Simulation summary

Q: What does r2SCAN+rVV10 give for Mg2Sn3Se8 in P2_13, #198?
A: The ρ_calc is 5.11 g/cm³, the energy above the lowest-energy combination of other phases is 36 meV per atom and the cohesive energy of the solid is 3.47 eV atom⁻¹.

Q: What does r2SCAN give for FeIn4Si5 in P6_3/mmc, #194?
A: The ρ_calc is 5.51 g/cm³, the energy above the lowest-energy combination of other phases is 242 meV per atom, the cohesive energy of the solid is 3.60 eV atom⁻¹ and the N(EF) is 0.35 per eV per atom.

Q: What does r2SCAN+rVV10 give for Hf2SnO6 in P2_1/c, #14?
A: The ρ_calc is 9.05 g/cm³, the energy above the lowest-energy combination of other phases is 34 meV per atom and the cohesive energy of the solid is 6.96 eV atom⁻¹.

Task: estimate the r2SCAN+rVV10 result for Cu2ZnGeTe2S2 in P1, #1.
Answer: ρ_calc 5.46 g/cm³, energy above the lowest-energy combination of other phases 54 meV per atom and cohesive energy of the solid 3.48 eV atom⁻¹